## Na₄CdU₃N₈ in R3̄m, No. 166, Ni_U center
r2SCAN with HSE06 band edges results
no. of unpaired e⁻ (charge +3): 3
no. of unpaired e⁻ (charge -1): 1
no. of unpaired e⁻ (charge -4): 2

## ZnPdTeO6 in P-31c, at 600 K
r2SCAN results
frequency at which the normalised accumulated lattice thermal conductivity for 100 nm crystallites reaches 50%: 87 cm-1
frequency at which the normalised accumulated lattice thermal conductivity for 100 nm crystallites reaches 90%: 264 cm-1

## rutile-type ruthenium dioxide
r2SCAN results
dip position in the reflection spectrum: 490 nm
R at the reflectance dip: 20 %

## LiNdGe₂ in Pnma, No. 62
r2SCAN results
lithium electric field gradient (Vzz): -0.03 ×10²¹ V/m²

## Nb4SnGeC2 in P-6m2
r2SCAN results
D(EF): 0.49 per eV per atom

## WAlB in Cmcm
r2SCAN+SOC results
remark: The undoped crystal's own electrons and holes change the coefficient by 10 μV/K or more up to 10²¹ per cm³ at 300 K, up to 10²¹ at 600 K and up to 10²¹ at 900 K, and the second set's often at heavier doping and lower temperature too. Those values, of which some even have their sign reversed, hang on the overlap, and on giving electrons and holes the same relaxation time. r2SCAN can close a real gap. HSE06 gives these bands no gap
intrinsic carrier concentration at room temperature: 1.4e+21 cm⁻³
intrinsic carrier concentration at 600 K: 1.5e+21 cm⁻³
intrinsic carrier concentration at 900 K: 1.7e+21 cm⁻³

## GaMoF₆ in R3̄, No. 148
r2SCAN+U results
electron density-of-states effective mass: 2.0 m₀
effective density of states in the conduction band at room temperature: 7e+19 cm⁻³
gap to the next-higher conduction band in the same spin channel: 0.98 eV
opposite-spin CB edge relative to the overall CB minimum: 0.30 eV
hole eff. mass: 21 m₀
hole DOS effective mass: 18 m₀

## Ca₃Ta₂O₈ in Cmce, No. 64, at 300 kelvin
r2SCAN results
a-axis lattice thermal conductivity of a single 100 nm grain: 3.4 W m-1 K-1
lattice thermal conductivity along the b axis within a single 100 nm grain: 2.4 W m-1 K-1
κL along c in a single 100 nm grain: 2.9 W m-1 K-1

## InSn4 in Cmmm
r2SCAN results
unscreened Drude plasma frequency ħω_p: 8.72 eV
smallest eigenvalue of the unscreened plasma frequency tensor: 8.02 eV
energy of the lowest plasmon mode: 12.97 eV
−ε1/ε2 at 633 nm: 1.2
total solar absorptance of an opaque surface: 14 %
luminous transmittance of a 10 nm thick film: 11 %

## TiW in Pmm2
PBEsol results
theoretical E_gap: 0.00 eV

## RbTl2CaCl5 in Immm
r2SCAN shifted to the HSE06 gap+SOC results
photon energy at which the direct absorption coefficient reaches 1 μm⁻¹: 4.60 eV
theoretical E_onset − Eg: 0.01 eV
photon energy at which the direct absorption coefficient reaches 10 μm⁻¹: 4.94 eV
α_dir(589 nm): 0.00 per μm
photovoltaic efficiency limit of a 0.5 μm film from direct optical transitions: 0.0 %

## HgSn₂Se₂Te in P3m1, No. 156
r2SCAN results
D(E) averaged from about 0.2 eV below to about 0.2 eV above EF: 0.288 states/eV per atom

## K₂PuCl₄F₂ in P1̄, No. 2
r2SCAN+U results
on-site magnetic moment m_Pu: 3.47 μB

## CrZr2Se4 in C2/m
r2SCAN results
average QTAIM atomic volume of Cr: 12.2 Å³
average QTAIM atomic volume of Zr: 14.1 Å³
average QTAIM atomic volume of Se: 28.7 Å³

## cesium dihydrogen phosphite (CsH₂PO₃) in P2₁/c, No. 14
r2SCAN shifted to the HSE06 gap results
long-wavelength index of refraction: 1.54
ε∞: 2.37
real part of the complex refractive index at 589 nm: 1.55
birefringence in the long-wavelength limit: 0.040
589 nm birefringence: 0.041
Abbe number Vd: 68

## CsBaPS4 in Pnma
r2SCAN+rVV10 results
formation energy: -1.46 eV per atom

## Mo₂ReSSe₅ in Cm, No. 8, (001) biaxial strain, ε = -2.4%
r2SCAN+D3(BJ) results
lowest zone-center optical phonon frequency (negative if imaginary): 67.38 cm-1

## Mg2Ir5SnSi2 in P4/mbm
r2SCAN results
D(EF): 0.24 per eV per atom

## HfSc₃Co₂ in Fmm2, No. 42
optB88-vdW results
D(E) averaged from about 0.4 eV below to about 0.4 eV above EF: 1.159 states/eV per atom

## wakefieldite (yttrium orthovanadate), Hᵢ center
r2SCAN with HSE06 band edges results
ZPL for capture of a valence-band hole (initial charge state 0): 3.52 eV
average phonon energy for hole capture in charge state 0: 83 meV
luminescence band maximum for radiative capture of a hole by the defect with charge 0: 2.38 eV

## ordered K₀.₅Li₀.₅CuCl₂(001) surface in I222, No. 23, thickness t = 4.0 Å
HSE06 results
surface electron affinity: 2.12 eV

## CuBe₂GaTe₄ in I4̄, No. 82, V_Cu⁰ center, in the copper-rich limit
r2SCAN results
formation enthalpy: 0.54 eV

## Ti₄Ni₁₅Sb in P4/mmm, No. 123
r2SCAN results
L* value: 84
CIE a*: 2
CIELAB b*: -2
colour coordinate C* (CIELAB): 3

## alpha-antimony telluride, temperature: 300
r2SCAN+rVV10 results
four-phonon contribution to the total scattering rate of heat-carrying phonons at room temperature (BTE, r2SCAN): 9.2 %
thermal-conductivity-weighted median phonon mean free path at room temperature from r2SCAN BTE calculations: 14.8 nm

## ZnO/Mg0.3125Cd0.0625Zn0.625O on ZnO(0001)
HSE06+SOC results
remark: this method failed a lab check: barrier for holes
barrier height for holes going from the first layer to the second layer: 0.138 eV

## RbLuHgTe3 in Cmcm
r2SCAN+rVV10 results
formation energy relative to the convex hull: 3 meV per atom
cohesive energy of the solid: 3.37 eV per atom
crystal density: 6.85 g/cm3
formation energy per atom including spin-orbit coupling: -1.097 eV per atom

## CaCd₂S₃ in Imm2, No. 44, temperature: 300, mass of: Ca, mass: 24.3
Boltzmann equation in r2SCAN+rVV10, with Ca's mass set to 24.3 results
off-diagonal share of the phonon thermal conductivity at room temperature from r2SCAN Boltzmann transport with one atomic species assigned a different mass: 2.50 %
r2SCAN BTE 4ph share of heat-carrying phonon scattering at room temperature with mass substitution on one element: 19.8 %
mean free path Λ50 at which the normalized cumulative κ_lat reaches 0.5 (r²SCAN BTE, one element's mass modified, T = 300 K): 29.7 nm
a-axis lattice thermal conductivity κ_lat at room temperature with mass substitution on one element (r2SCAN, phonon BTE): 5.78 W m-1 K-1
κl,b (300 K, BTE, r2SCAN, mass substitution on one element): 3.16 W m-1 K-1
r²SCAN Boltzmann transport lattice thermal conductivity κ_lat along c at room temperature with an artificial mass for one element: 2.97 W m-1 K-1

## Nb₆MoFe in I4/mmm, No. 139
r2SCAN results
average Bader charge of Nb: 0.22 e
average Bader charge of Mo: -0.69 e
average Bader charge of Fe: -0.64 e

## KSc₅Po₈ in C2/m, No. 12
r2SCAN+rVV10 results
number of electrons in occupied 3p states per K atom: 6.0
normalized first moment of the occupied K 3p projected density of states about the VBM: -15.42 eV
number of electrons in occupied 3d states per Sc atom: 1.7
normalized first moment of the occupied Sc 3d projected density of states about the VBM: -2.32 eV
number of electrons in occupied 6p states per Po atom: 4.6
normalized first moment of the occupied Po 6p projected density of states about the VBM: -2.56 eV

## Rb₂OsBr₆ in I4/mmm, No. 139
HSE06 results
theoretical smallest valence-to-conduction band separation at the same k-point: 1.47 eV

## La₄Ga₂O in I4/mmm, No. 139
r2SCAN results
number of electrons in occupied 5d states per La atom: 1.9
lanthanum 5d band centre (filled states only, Fermi level at zero): -1.85 eV
number of electrons in occupied 4f states per La atom: 0.1
lanthanum 4f band centre (filled states only, Fermi level at zero): -1.88 eV
number of electrons in occupied 4s states per Ga atom: 1.2
gallium 4s band centre (filled states only, Fermi level at zero): -5.66 eV

## BiCuW2O8 in P-1, Nb on W's site
HSE06 results
remark: further charges may be stable
trap level Et − Ev (0/1−): 0.62 eV
trap depth Ec − Et (0/1−): 1.73 eV